DFT results

* Mg$_{2}$CdZnO$_{4}$(010) surface (Cm), 8.3-Å-thick slab: LDA surface EA 4.14 eV
* CsMnBr$_{3}$(10$\bar{1}$0) surface (P6$_{3}$/mmc), 19.6-Å-thick slab: r²SCAN+rVV10 (remark: not the ground state) surface EA 2.70 eV
* double perovskite NaNd$_{2}$IrO$_{6}$(001) surface, terminated by 2 O, with NaIr beneath, from the bulk band edges: HSE (remark: 4f levels left out) surface EA 4.20 eV
* MgZnSn$_{2}$As$_{4}$(110) surface (I$\bar{4}$), ZnSnAs$_{2}$-terminated, with As beneath, from the bulk band edges: r²SCAN+rVV10 surface EA 4.69 eV
* LaCuOTe (P4/nmm), (101) surface, ending in La over CuO, from the bulk band edges: HSE surface EA 0.97 eV
* BaFe$_{4}$O$_{7}$(10$\bar{1}$1) surface (P6$_{3}$/m), O-terminated, with O and Fe beneath, from the bulk band edges: r²SCAN+U surface EA 3.08 eV
* NaLi$_{3}$(NH$_{2}$)$_{4}$(001) surface (I$\bar{4}$), terminated by a half-occupied layer of Na, with 2 H beneath, from the bulk band edges: HSE surface EA 0.72 eV
* C$_{4}$H$_{3}$KN$_{2}$O$_{4}$(001) surface (C2/c), H-terminated, with CO beneath, from the bulk band edges: HSE surface EA 2.50 eV